{"formula": "CdCu2SiSeS3", "sg": "Cm, #8", "case": "Vac_Se", "xc": "r²SCAN with HSE06 band edges", "ε(2+/0) − Ev [eV]": 0.35, "Ec − ε(2+/0) [eV]": 1.73, "ε(0/-) − Ev [eV]": 1.86, "Ec − ε(0/-) [eV]": 0.23}
{"formula": "m-hafnium(IV) oxide", "case": "C_O–Ta_Hf pair", "xc": "HSE06 hybrid DFT", "remark": "at or just beyond a band edge in HSE06", "ε(2-/3-) − Ev [eV]": 5.99, "Ec − ε(2-/3-) [eV]": -0.30}
{"formula": "YGG (YGG)", "case": "Mg_Y", "xc": "DD-RSH-CAM", "remark": "further charges may be stable", "ε(0/-) − Ev [eV]": 2.29, "Ec − ε(0/-) [eV]": 4.50}
{"formula": "LaSeF (lanthanum fluoroselenide)", "sg": "P6_3/mmc, #194", "case": "Ni_La", "xc": "DD-RSH-CAM", "remark": "further charges may be stable", "ε(+/-) − Ev [eV]": 0.14, "Ec − ε(+/-) [eV]": 2.92}
{"formula": "SrSeO4 (strontium selenate)", "sg": "P2_1/c, #14", "case": "Y_Sr", "xc": "HSE06 hybrid DFT", "ε(+/-) − Ev [eV]": 4.45, "Ec − ε(+/-) [eV]": 1.51}
{"formula": "C2H4K2N2O5", "sg": "P2_1/c, #14", "case": "Vac_H, Wyckoff 4e, x = 0.41, y = 0.15, z = 1.01", "xc": "r²SCAN+rVV10 with HSE06 band edges", "ε(0/-) − Ev [eV]": 2.35, "Ec − ε(0/-) [eV]": 2.15}
{"formula": "clinopyroxene ZnSiO3", "sg": "C2/c", "case": "N on O's site, site 8f at 0.14 0.47 0.47", "xc": "HSE06 hybrid DFT", "ε(+/0) − Ev [eV]": 0.92, "Ec − ε(+/0) [eV]": 4.62, "ε(0/-) − Ev [eV]": 2.27, "Ec − ε(0/-) [eV]": 3.28}
{"formula": "Ba3AlB3O9", "sg": "R-3, #148", "case": "Si_Al, site multiplicity 3, Wyckoff letter b, coordinates 0, 0, 0.5", "xc": "DD-RSH-CAM", "ε(+/-) − Ev [eV]": 6.87, "Ec − ε(+/-) [eV]": 1.39}